First-principles data

Q: What does r²SCAN+rVV10 give for RhTeI (P2_1/m, No. 11)?
A: The shortest Rh–Te bond length is 2.59 Å and the shortest Rh–I bond length is 2.77 Å.